Simulation summary

r2SCAN+rVV10 predicts that C16H26Cl2N2O16 (No. 2) has an electron effective mass at 15° from [1−10] of 7.4 m₀, an electron effective mass at 10° from [110] of 17 m₀ and an electron effective mass me* at 16° from the (001) normal of 22 m₀.
r2SCAN+rVV10 predicts that BiAsO3 (P21/c) has a me* along b of 0.49 m₀, an electron mass in a direction 17° away from the perpendicular to the b–c plane of 0.58 m₀ and an effective mass of electrons at an angle of 17° to the crystallographic c axis of 0.94 m₀.
r2SCAN+rVV10 gives K3LaU2Te6 (C2/m) a me* along b of 0.44 m₀, an electron mass in a direction 6° away from the perpendicular to the b–c plane of 0.50 m₀ and an effective mass of electrons at an angle of 6° to the crystallographic c axis of 0.72 m₀.
r2SCAN+rVV10 predicts that C12H11ClN4O2 (No. 2) has an electron effective mass at 4° from [11−1] of 4.0 m₀, an electron mass in a direction 25° away from the perpendicular to the b–c plane of 29 m₀ and an electron effective mass at 29° from [011] of 38 m₀.